First-principles data

| crystal | symmetry | method | result |
|---|---|---|---|
| BaU2O7 | I4/mmm | r2SCAN+rVV10 | atomic volume 14 Å^3/atom |
| Al4 Ce1 Ru5 | C2/m, #12 | DFT (r2SCAN) | ρ_calc 8.63 g/cc; formation energy ΔEcp relative to the most competing phases 38 meV per atom; cohesive energy per atom 5.60 eV/atom; electronic density of states at the Fermi level N(EF) 0.46 per eV per atom |